PBEsol+DMFT predicts that CuMgO2 [P4/mmm] has an electronic heat capacity coefficient of 5.020 mJ/(mol K²).
PBEsol+DMFT gives TiHf$_{2}$Ge [Cmcm, No. 63] an electronic heat capacity coefficient of 8.220 mJ/(mol K²).
PBEsol+DMFT gives full-Heusler GaCo$_{2}$V an electronic heat capacity coefficient of 37.308 mJ/(mol K²).
PBEsol+DMFT gives Co6PtPd [P4/mmm] (+2.4% uniaxial strain along [110]) an electronic heat capacity coefficient of 152.56 mJ/(mol K²).